{"compound": "Fe2Co2Ni3Pd3", "space_group": "Pm", "system": "1 + 1 superlattice", "method": "PBEsol", "density of electronic states g(E) within roughly 0.4 eV on either side of the Fermi level [states/eV per atom]": 1.086, "spin polarization near the Fermi level [%]": -61.61, "highest spin moment of any atom [Bohr magnetons]": 2.695}